First-principles data

gray antimony (Sb); vdW-DF2; conventional cell volume (hexagonal axes) 229.8 Å³; number of atoms in the cell 6; volume per atom 38.30 Å³
orthorhombic Ta₂Pd₃Se₈ [Pbam, No. 55]; DFT-r2SCAN; conventional cell volume (26 atoms) 612.0 Å³; volume per atom 23.54 Å³
β-Sn-type indium monoantimonide; SevenNet-0 (machine-learned potential); conventional cell volume 114.4 Å³; number of formula units Z 2
trigonal CuCoRhF₆ [P312, No. 149]; DFT-r2SCAN (remark: doubtful: the run may have ended in a false, metastable or unconverged electronic or spin state); conventional cell volume 106.2 Å³; number of formula units Z 1